| Crystal | Space group | Case | Method | Remark | Result |
|---|---|---|---|---|---|
| VOF3 | P21/c, No. 14 | substitutional sulfur impurity at the fluorine site (S_F), Wyck. 4e, frac. coords [0.15, 0.64, 0.05] | r2SCAN+rVV10 with HSE06 band edges | - | zero-phonon line for hole capture in charge state -1 4.95 eV; Franck–Condon shift for hole capture at charge -1 1.06 eV; mean phonon energy E_ph for capture of a hole by the -1 charge state 44 meV; classical NMP hole-capture barrier (initial charge state -1) 3.56 eV; vertical emission energy for radiative hole capture by the -1 state 3.89 eV; PL FWHM (300 K, hole capture, initial charge -1) 0.61 eV |
| ZnInGaO4 | Cmcm, No. 63 | substitutional manganese impurity at the zinc site (MnZn) | r2SCAN with HSE06 band edges | - | zero-phonon line for hole capture in charge state 0 1.51 eV |
| Cu3Ga3Te4Se2 | C2, No. 5 | antisite gallium on the copper sublattice (GaCu), 4c site (0.04, 0, 0.29) | r2SCAN+rVV10 with HSE06 band edges | further charges may be stable | zero-phonon line for hole capture in charge state 0 0.69 eV; Franck–Condon shift for hole capture at charge 0 0.38 eV; mean phonon energy E_ph for capture of a hole by the 0 charge state 7 meV; lower-bound Huang-Rhys factor for capture of a hole by the defect with charge 0 56.0; classical NMP hole-capture barrier (initial charge state 0) 0.06 eV |
| Sr2MgMoO6 | I4/m, No. 87 | oxygen vacancy (VO), Wyck. 4e, frac. coords [0, 0, 0.26] | r2SCAN with HSE06 band edges | further charges may be stable | zero-phonon line for hole capture in charge state +1 2.61 eV; Franck–Condon shift for hole capture at charge +1 0.87 eV; mean phonon energy E_ph for capture of a hole by the +1 charge state 79 meV; lower-bound Huang-Rhys factor for capture of a hole by the defect with charge +1 10.9; classical NMP hole-capture barrier (initial charge state +1) 0.88 eV; vertical emission energy for radiative hole capture by the +1 state 1.75 eV |
| CaTi2O5 | Pbam, No. 55 | substitutional lanthanum impurity at the calcium site (LaCa) | r2SCAN with HSE06 band edges | further charges may be stable; Its formation energy is below zero at every Fermi level, so either the crystal takes up this defect in bulk, or a competing phase that would limit it isn't listed | zero-phonon line for hole capture in charge state 0 3.69 eV; Franck–Condon shift for hole capture at charge 0 0.58 eV; mean phonon energy E_ph for capture of a hole by the 0 charge state 84 meV; lower-bound Huang-Rhys factor for capture of a hole by the defect with charge 0 6.9; classical NMP hole-capture barrier (initial charge state 0) 4.16 eV; vertical emission energy for radiative hole capture by the 0 state 3.11 eV |
| Ba2CaC6O6N6 | R-3, No. 148 | substitutional potassium impurity at the barium site (KBa) | r2SCAN with HSE06 band edges | further charges may be stable | zero-phonon line (ZPL) for electron capture at q = 0 4.61 eV; structural relaxation energy after a defect of charge 0 captures an electron 1.19 eV; avg. phonon energy (e⁻ capture at q = 0) 109 meV; classical barrier for nonradiative electron capture in the 0 charge state 2.45 eV; peak photon energy emitted if electron capture by the 0 charge state is radiative 3.42 eV; emission linewidth at 300 K for electron capture by the 0 charge state 0.86 eV |
| rutile TiO2 | P42/mnm | Nb on Ti's site | DFT-HSE06 | further charges may be stable | zero-phonon line for hole capture in charge state 0 3.07 eV; Franck–Condon shift for hole capture at charge 0 0.94 eV; mean phonon energy E_ph for capture of a hole by the 0 charge state 79 meV; lower-bound Huang-Rhys factor for capture of a hole by the defect with charge 0 11.9; classical NMP hole-capture barrier (initial charge state 0) 1.20 eV; vertical emission energy for radiative hole capture by the 0 state 2.13 eV |
| KNaS | Pnma, No. 62 | hydrogen at an interstitial site (H_i) | r2SCAN with HSE06 band edges | - | zero-phonon line for hole capture in charge state 0 2.01 eV; Franck–Condon shift for hole capture at charge 0 1.66 eV; mean phonon energy E_ph for capture of a hole by the 0 charge state 125 meV; lower-bound Huang-Rhys factor for capture of a hole by the defect with charge 0 13.3; classical NMP hole-capture barrier (initial charge state 0) 0.02 eV |
| Rb2Cd(SeO3)2 | R-3m, No. 166 | substitutional indium impurity at the cadmium site (InCd) | r2SCAN with HSE06 band edges | - | zero-phonon line for hole capture in charge state -1 3.55 eV; Franck–Condon shift for hole capture at charge -1 1.58 eV; mean phonon energy E_ph for capture of a hole by the -1 charge state 36 meV; lower-bound Huang-Rhys factor for capture of a hole by the defect with charge -1 43.2; classical NMP hole-capture barrier (initial charge state -1) 0.61 eV; vertical emission energy for radiative hole capture by the -1 state 1.97 eV |
| CaSn(BO3)2 | R-3 | interstitial O | r2SCAN with HSE06 band edges | further charges may be stable | zero-phonon line (ZPL) for electron capture at q = 0 2.96 eV; classical barrier for nonradiative electron capture in the 0 charge state 0.01 eV |
| HfS2 | R-3m, No. 166 | substitutional aluminum impurity at the hafnium site (AlHf) | r2SCAN+rVV10 with HSE06 band edges | further charges may be stable | zero-phonon line (ZPL) for electron capture at q = 0 1.57 eV; structural relaxation energy after a defect of charge 0 captures an electron 0.70 eV; avg. phonon energy (e⁻ capture at q = 0) 27 meV; Huang–Rhys factor (lower bound) for electron capture in the 0 charge state 26.0; classical barrier for nonradiative electron capture in the 0 charge state 0.27 eV; peak photon energy emitted if electron capture by the 0 charge state is radiative 0.87 eV |
| CaBi2Ta2O9 | Cmc21 | Pb on Bi's site | r2SCAN with HSE06 band edges | - | zero-phonon line (ZPL) for electron capture at q = 0 3.14 eV; structural relaxation energy after a defect of charge 0 captures an electron 1.01 eV; avg. phonon energy (e⁻ capture at q = 0) 53 meV; Huang–Rhys factor (lower bound) for electron capture in the 0 charge state 19.0; classical barrier for nonradiative electron capture in the 0 charge state 1.12 eV; peak photon energy emitted if electron capture by the 0 charge state is radiative 2.13 eV |
| La2TiO5 | Pnma, No. 62 | substitutional chlorine impurity at the oxygen site (ClO), 4c site (0.26, 0.25, 0.38) | r2SCAN with HSE06 band edges | - | zero-phonon line for hole capture in charge state 0 4.09 eV; Franck–Condon shift for hole capture at charge 0 1.24 eV; mean phonon energy E_ph for capture of a hole by the 0 charge state 61 meV; lower-bound Huang-Rhys factor for capture of a hole by the defect with charge 0 20.2; classical NMP hole-capture barrier (initial charge state 0) 1.64 eV; vertical emission energy for radiative hole capture by the 0 state 2.85 eV |
| monoclinic GaAlO3 | C2/m, No. 12 | aluminum vacancy (VAl) | DFT-HSE06 | further charges may be stable | zero-phonon line (ZPL) for electron capture at q = -2 3.03 eV; structural relaxation energy after a defect of charge -2 captures an electron 1.37 eV; avg. phonon energy (e⁻ capture at q = -2) 66 meV; Huang–Rhys factor (lower bound) for electron capture in the -2 charge state 20.8; classical barrier for nonradiative electron capture in the -2 charge state 0.50 eV; peak photon energy emitted if electron capture by the -2 charge state is radiative 1.66 eV |
| CdGeAsP | Cc, No. 9 | substitutional nickel impurity at the germanium site (NiGe) | r2SCAN with HSE06 band edges | - | zero-phonon line for hole capture in charge state -2 0.79 eV; Franck–Condon shift for hole capture at charge -2 0.14 eV; mean phonon energy E_ph for capture of a hole by the -2 charge state 22 meV; lower-bound Huang-Rhys factor for capture of a hole by the defect with charge -2 6.3; classical NMP hole-capture barrier (initial charge state -2) 0.77 eV; vertical emission energy for radiative hole capture by the -2 state 0.65 eV |
| Ba2GeSb4S10 | P42/mbc | Fe on Sb's site, site 8h at 0.04 0.84 0 | r2SCAN+rVV10 with HSE06 band edges | - | zero-phonon line for hole capture in charge state -1 1.03 eV; Franck–Condon shift for hole capture at charge -1 0.39 eV; mean phonon energy E_ph for capture of a hole by the -1 charge state 29 meV; lower-bound Huang-Rhys factor for capture of a hole by the defect with charge -1 13.5; classical NMP hole-capture barrier (initial charge state -1) 0.27 eV; vertical emission energy for radiative hole capture by the -1 state 0.64 eV |
| Mo2Se3S | P3m1, No. 156 | sulfur vacancy (VS) | r2SCAN+rVV10 with HSE06 band edges | - | zero-phonon line for hole capture in charge state -1 0.87 eV; Franck–Condon shift for hole capture at charge -1 0.07 eV; vertical emission energy for radiative hole capture by the -1 state 0.80 eV; PL FWHM (300 K, hole capture, initial charge -1) 0.14 eV |
| luzonite-type InGa3P4 | P-43m | Ni on Ga's site | r2SCAN with HSE06 band edges | - | zero-phonon line for hole capture in charge state -2 1.51 eV; Franck–Condon shift for hole capture at charge -2 0.20 eV; mean phonon energy E_ph for capture of a hole by the -2 charge state 26 meV; lower-bound Huang-Rhys factor for capture of a hole by the defect with charge -2 7.6; classical NMP hole-capture barrier (initial charge state -2) 2.15 eV; vertical emission energy for radiative hole capture by the -2 state 1.31 eV |
| wurtzite GaN | P63mc | Be on Ga's site | DD-RSH-CAM | - | zero-phonon line (ZPL) for electron capture at q = 0 2.54 eV; structural relaxation energy after a defect of charge 0 captures an electron 1.21 eV; avg. phonon energy (e⁻ capture at q = 0) 48 meV; Huang–Rhys factor (lower bound) for electron capture in the 0 charge state 25.3; classical barrier for nonradiative electron capture in the 0 charge state 0.36 eV; peak photon energy emitted if electron capture by the 0 charge state is radiative 1.33 eV |
| GeS | P21/m, No. 11 | substitutional aluminum impurity at the germanium site (AlGe) | r2SCAN+rVV10 with HSE06 band edges | The perfect crystal gains by a distortion that a defect or a carrier set off in another calculation, so it is probably unstable at 0 K, and these numbers are for the undistorted form | zero-phonon line (ZPL) for electron capture at q = 0 0.29 eV; structural relaxation energy after a defect of charge 0 captures an electron 0.43 eV; avg. phonon energy (e⁻ capture at q = 0) 27 meV; Huang–Rhys factor (lower bound) for electron capture in the 0 charge state 15.5; classical barrier for nonradiative electron capture in the 0 charge state 0.01 eV |
| Ba2ZnF6 | I4/mmm, No. 139 | substitutional oxygen impurity at the fluorine site (OF), 4c site (0, 0.5, 0) | r2SCAN with HSE06 band edges | - | zero-phonon line (ZPL) for electron capture at q = 0 4.83 eV; structural relaxation energy after a defect of charge 0 captures an electron 1.58 eV; avg. phonon energy (e⁻ capture at q = 0) 35 meV; Huang–Rhys factor (lower bound) for electron capture in the 0 charge state 44.9; classical barrier for nonradiative electron capture in the 0 charge state 1.66 eV; peak photon energy emitted if electron capture by the 0 charge state is radiative 3.24 eV |
| B2AsP | P-4m2, No. 115 | antisite arsenic on the boron sublattice (AsB) | r2SCAN with HSE06 band edges | - | zero-phonon line (ZPL) for electron capture at q = +2 0.96 eV; structural relaxation energy after a defect of charge +2 captures an electron 0.19 eV; avg. phonon energy (e⁻ capture at q = +2) 46 meV; Huang–Rhys factor (lower bound) for electron capture in the +2 charge state 4.2; classical barrier for nonradiative electron capture in the +2 charge state 0.78 eV; peak photon energy emitted if electron capture by the +2 charge state is radiative 0.77 eV |
| Zn2TaN3 | Cmc21, No. 36 | antisite zinc on the nitrogen sublattice (ZnN), Wyckoff position 4a (0, 0.35, 0.86) | r2SCAN with HSE06 band edges | further charges may be stable | zero-phonon line for hole capture in charge state +1 1.78 eV; Franck–Condon shift for hole capture at charge +1 0.69 eV; vertical emission energy for radiative hole capture by the +1 state 1.10 eV; PL FWHM (300 K, hole capture, initial charge +1) 0.48 eV |
| LiNbO2 | R3m, No. 160 | substitutional chlorine impurity at the oxygen site (ClO), Wyckoff position 3a (0, 0, 0.42) | r2SCAN with HSE06 band edges | further charges may be stable | zero-phonon line for hole capture in charge state 0 1.52 eV; Franck–Condon shift for hole capture at charge 0 0.22 eV; mean phonon energy E_ph for capture of a hole by the 0 charge state 57 meV; lower-bound Huang-Rhys factor for capture of a hole by the defect with charge 0 3.9; classical NMP hole-capture barrier (initial charge state 0) 1.91 eV; vertical emission energy for radiative hole capture by the 0 state 1.30 eV |
| Y(SeO3)F | P21/m, No. 11 | antisite fluorine on the oxygen sublattice (FO), Wyck. 2e, frac. coords [0.08, 0.25, 0.48] | r2SCAN with HSE06 band edges | - | zero-phonon line for hole capture in charge state -1 3.25 eV; Franck–Condon shift for hole capture at charge -1 1.25 eV; mean phonon energy E_ph for capture of a hole by the -1 charge state 60 meV; classical NMP hole-capture barrier (initial charge state -1) 0.81 eV; vertical emission energy for radiative hole capture by the -1 state 2.00 eV; PL FWHM (300 K, hole capture, initial charge -1) 0.71 eV |
| Zr(PO4)F | C2/c | interstitial F | r2SCAN with HSE06 band edges | - | zero-phonon line (ZPL) for electron capture at q = 0 5.20 eV; structural relaxation energy after a defect of charge 0 captures an electron 2.50 eV; avg. phonon energy (e⁻ capture at q = 0) 62 meV; classical barrier for nonradiative electron capture in the 0 charge state 0.73 eV; peak photon energy emitted if electron capture by the 0 charge state is radiative 2.70 eV; emission linewidth at 300 K for electron capture by the 0 charge state 1.02 eV |
| tetragonal LaOF | - | lanthanum vacancy (VLa) | r2SCAN with HSE06 band edges | - | zero-phonon line (ZPL) for electron capture at q = -2 4.42 eV; structural relaxation energy after a defect of charge -2 captures an electron 1.39 eV; avg. phonon energy (e⁻ capture at q = -2) 41 meV; Huang–Rhys factor (lower bound) for electron capture in the -2 charge state 34.1; classical barrier for nonradiative electron capture in the -2 charge state 1.66 eV; peak photon energy emitted if electron capture by the -2 charge state is radiative 3.03 eV |
| Ga3AlN4 | Pm, No. 6 | antisite nitrogen on the gallium sublattice (NGa), Wyckoff site 1b, x = 0.0, y = 0.5, z = 0.5 | r2SCAN with HSE06 band edges | further charges may be stable | zero-phonon line for hole capture in charge state 0 2.01 eV; Franck–Condon shift for hole capture at charge 0 0.77 eV; mean phonon energy E_ph for capture of a hole by the 0 charge state 51 meV; lower-bound Huang-Rhys factor for capture of a hole by the defect with charge 0 15.1; classical NMP hole-capture barrier (initial charge state 0) 0.50 eV; vertical emission energy for radiative hole capture by the 0 state 1.24 eV |
| Be2PN3 | Cmc21 | O on N's site, site 8b at 0.16 0.17 0.38 | r2SCAN with HSE06 band edges | further charges may be stable | zero-phonon line for hole capture in charge state -1 4.59 eV; Franck–Condon shift for hole capture at charge -1 1.41 eV; mean phonon energy E_ph for capture of a hole by the -1 charge state 83 meV; lower-bound Huang-Rhys factor for capture of a hole by the defect with charge -1 16.9; classical NMP hole-capture barrier (initial charge state -1) 1.81 eV; vertical emission energy for radiative hole capture by the -1 state 3.19 eV |
| Zn2GeSiN4 | I-4, No. 82 | substitutional nickel impurity at the zinc site (NiZn), 2c site (0, 0.5, 0.25) | r2SCAN with HSE06 band edges | - | zero-phonon line (ZPL) for electron capture at q = +1 2.86 eV; structural relaxation energy after a defect of charge +1 captures an electron 0.42 eV; avg. phonon energy (e⁻ capture at q = +1) 75 meV; Huang–Rhys factor (lower bound) for electron capture in the +1 charge state 5.6; classical barrier for nonradiative electron capture in the +1 charge state 3.57 eV; peak photon energy emitted if electron capture by the +1 charge state is radiative 2.44 eV |
| C6H5K2NaO7 | P-1, No. 2 | hydrogen vacancy (VH), lattice site 2i, frac. coords [0.28, 0.7, 0.89] | r2SCAN+rVV10 with HSE06 band edges | further charges may be stable | zero-phonon line for hole capture in charge state -1 3.41 eV; Franck–Condon shift for hole capture at charge -1 1.06 eV; mean phonon energy E_ph for capture of a hole by the -1 charge state 106 meV; classical NMP hole-capture barrier (initial charge state -1) 1.31 eV; vertical emission energy for radiative hole capture by the -1 state 2.35 eV; PL FWHM (300 K, hole capture, initial charge -1) 0.80 eV |
| PrErH2Cl4 | P-6m2, No. 187 | hydrogen vacancy (VH), 1f site at (2/3, 1/3, 0.5) | r2SCAN+rVV10 with HSE06 band edges | further charges may be stable | zero-phonon line for hole capture in charge state 0 3.42 eV; Franck–Condon shift for hole capture at charge 0 0.84 eV; mean phonon energy E_ph for capture of a hole by the 0 charge state 32 meV; lower-bound Huang-Rhys factor for capture of a hole by the defect with charge 0 26.4; classical NMP hole-capture barrier (initial charge state 0) 1.99 eV; vertical emission energy for radiative hole capture by the 0 state 2.58 eV |